| formula | space group | system | theory | remark | result |
|---|---|---|---|---|---|
| CaAsP$_2$ | P$\bar{1}$, no. 2 | - | r2SCAN | - | field gradient Vzz (Ca) 1.58 ×10²¹ V/m²; field gradient's asymmetry (Ca) 0.86; quadrupole coupling size (Ca) 1.56 MHz; highest NQR line (Ca) 0.308 MHz; field gradient Vzz (As) -29.9 ×10²¹ V/m²; field gradient's asymmetry (As) 0.56 |
| Sn$_2$Ge$_5$Si$_5$ | P$\bar{4}$m2, no. 115 | - | HSE06 | - | computed widest gap near the Fermi level 0.840 eV; computed gap between filled and empty levels 0.840 eV |
| Ba$_2$ZrPbO$_6$ (barium zirconium lead oxide) | Fm$\bar{3}$m, no. 225 | under uniaxial strain of +1% in the [111] direction, other dimensions fixed | PBEsol0 | - | computed smallest direct gap 4.476 eV |
| HfSiS | P4/nmm | - | r2SCAN, for the best-conducting or the mean polarisation | above a zero of ε1 at 1.19 eV that is too damped to count | energy of the lowest plasmon for the best-conducting or the mean polarisation 20.40 eV |
| MgCdTe$_2$ (magnesium cadmium telluride) | P3m1, no. 156 | n-type carriers | HSE06 + spin-orbit coupling | - | Seebeck coefficient at 300 K (doping 1e+18 per cm³) -500 μV/K; Seebeck coefficient at 300 K (doping 1e+19 per cm³) -305 μV/K; Seebeck coefficient at 300 K (doping 1e+20 per cm³) -131 μV/K; Seebeck coefficient at 300 K (doping 1e+21 per cm³) -28 μV/K |
| GaMoO$_4$ (gallium molybdenum oxide) | I4$_1$md, no. 109 | - | r2SCAN+U | - | free path beyond which half of the heat is carried at 300 K by the Boltzmann equation in r2SCAN+U 40.0 nm; share of the heat-carrying phonons' scattering that is by four-phonon collisions at 300 K by the Boltzmann equation in r2SCAN+U 3.9 % |
| LiAsF$_6$ (lithium hexafluoroarsenate(V)) | R$\bar{3}$, no. 148 | H interstitial | HSE06 | - | transition level above valence band (+1/0) 5.70 eV; transition level below conduction band (+1/0) 2.68 eV; transition level above valence band (0/-1) 5.98 eV; transition level below conduction band (0/-1) 2.40 eV |
| La$_2$NiCu$_3$Sb$_4$ (lanthanum nickel copper antimonide) | P$\bar{4}$m2, no. 115 | - | r2SCAN | - | quadrupole coupling size (Ni) 2.23 MHz; highest NQR line (Ni) 1.12 MHz |
| Ga$_3$AsSe$_3$ | Cm, no. 8 | - | r2SCAN + spin-orbit coupling | - | valence spin splitting 1 meV; conduction spin splitting 0.00 meV; conduction spin splitting coefficient α 0.24 eV Å |
| Rb3Sc2Cl9 | R-3c | - | r2SCAN+rVV10 | - | electron density of states mass 14 m_e; effective density of conduction states at 300 K 1.4e+21 per cm³; distance to the next conduction band 0.00 eV; hole mass 2.0 m_e; hole density of states mass 1.8 m_e; effective density of valence states at 300 K 6.1e+19 per cm³ |
| C$_8$H$_8$CuN$_4$NaO$_2$Se$_4$ | P2$_1$/c, no. 14 | - | r2SCAN+rVV10 | - | nearest neighbours (O–H) 0.98 Å; nearest neighbours (C–H) 1.08 Å; nearest neighbours (C–N) 1.33 Å; nearest neighbours (C–Se) 1.88 Å; nearest neighbours (Cu–Se) 2.30 Å; nearest neighbours (Na–O) 2.39 Å |
| intermetallic Li$_3$Sn | Fm$\bar{3}$m, no. 225 | - | r2SCAN | - | energy of formation -0.41 eV per atom |